Computed values

PdTi2Se6 (space group C2/m)
functional: r²SCAN+rVV10
energy above the convex hull: 123 meV/atom
cohesion energy: 4.24 eV/atom
N(EF): 0.26 per eV per atom
unenhanced Sommerfeld coefficient γ: 5.49 mJ/(mol K²)
mass density: 5.68 g/cm³

Ga₃Zn₅ (space group P4/mmm, no. 123)
functional: DFT-r2SCAN
energy above the convex hull: 81 meV/atom
cohesion energy: 1.90 eV/atom
N(EF): 0.28 per eV per atom
unenhanced Sommerfeld coefficient γ: 5.28 mJ/(mol K²)
mass density: 7.19 g/cm³

Ga₂RhNi (space group P4/mmm, no. 123)
functional: DFT-r2SCAN
energy above the convex hull: 66 meV/atom
cohesion energy: 4.44 eV/atom
N(EF): 0.35 per eV per atom
unenhanced Sommerfeld coefficient γ: 3.24 mJ/(mol K²)
mass density: 9.71 g/cm³

In₃NiMg₂ (space group Cmcm, no. 63)
functional: DFT-r2SCAN
energy above the convex hull: 50 meV/atom
cohesion energy: 2.67 eV/atom
N(EF): 0.23 per eV per atom
unenhanced Sommerfeld coefficient γ: 3.18 mJ/(mol K²)
mass density: 5.82 g/cm³

CrP4 (space group C2/m)
functional: DFT-r2SCAN
energy above the convex hull: 10 meV/atom
cohesion energy: 3.71 eV/atom
N(EF): 0.24 per eV per atom
unenhanced Sommerfeld coefficient γ: 2.85 mJ/(mol K²)
mass density: 3.61 g/cm³

VPd2Cu (space group I4/mmm)
functional: DFT-r2SCAN
energy above the convex hull: 0.0 meV/atom
cohesion energy: 4.43 eV/atom
N(EF): 0.51 per eV per atom
unenhanced Sommerfeld coefficient γ: 4.76 mJ/(mol K²)
mass density: 9.87 g/cm³

AlMn (space group Pnma, no. 62)
functional: DFT-r2SCAN
energy above the convex hull: 44 meV/atom
cohesion energy: 3.69 eV/atom
N(EF): 0.42 per eV per atom
unenhanced Sommerfeld coefficient γ: 2.00 mJ/(mol K²)
mass density: 4.87 g/cm³
measured: AlMn (τ (L1_0), P4/mmm): density = 5.2 g/cm³

CuRhTi₂ (space group I4/mmm, no. 139)
functional: DFT-r2SCAN
energy above the convex hull: 72 meV/atom
cohesion energy: 5.11 eV/atom
N(EF): 0.86 per eV per atom
unenhanced Sommerfeld coefficient γ: 8.08 mJ/(mol K²)
mass density: 7.49 g/cm³